Computed values

Q: What does r²SCAN give for Sn2GeO6 in P21/c?
A: The total magnetic moment per formula unit is 0.00 μB.